First-principles data

orthorhombic Cr2GaO7Sr2Y (Ima2) by r2SCAN+U => spontaneous polarisation 25.3 μC/cm², switching barrier upper bound 47.9 meV/atom, polar well depth upper bound 47.9 meV/atom, ideal switching field upper bound 35.6 MV/cm, non-polar reference's energy above the crystal 47.9 meV/atom
BaSi4O9 (P321) by r2SCAN => spontaneous polarisation 0.0 μC/cm²